Cs$_{2}$HgTeBr$_{6}$ [Fm$\bar{3}$m, #225]
functional: r2SCAN+rVV10
wavelength of the reflectance dip: 520 nm
minimum reflectance of the dip: 5 %